{"compound": "Tl2(OH)Br", "space_group": "P2_1/m, No. 11", "method": "G0W0@r2SCAN (with r2SCAN's spin-orbit coupling added)", "computed lowest direct G₀W₀ quasiparticle gap including SOC [eV]": 3.16, "computed G₀W₀+SOC gap difference Eg(direct) − Eg(fundamental) [eV]": 0.25}
{"compound": "lanthanum oxytelluride", "space_group": "I4/mmm, No. 139", "method": "G0W0@r2SCAN (with r2SCAN's spin-orbit coupling added)", "computed lowest direct G₀W₀ quasiparticle gap including SOC [eV]": 3.68, "computed G₀W₀+SOC gap difference Eg(direct) − Eg(fundamental) [eV]": 0.51}
{"compound": "Na2MgSnS4", "space_group": "P2/m, No. 10", "method": "G0W0@r2SCAN (with r2SCAN's spin-orbit coupling added)", "computed lowest direct G₀W₀ quasiparticle gap including SOC [eV]": 2.42, "computed G₀W₀+SOC gap difference Eg(direct) − Eg(fundamental) [eV]": 0.18}
{"compound": "Li2SiS3", "space_group": "Cmc21", "method": "G0W0@r2SCAN (without spin-orbit coupling, for such light atoms)", "computed lowest direct G₀W₀ quasiparticle gap including SOC [eV]": 5.36, "computed G₀W₀+SOC gap difference Eg(direct) − Eg(fundamental) [eV]": 0.21}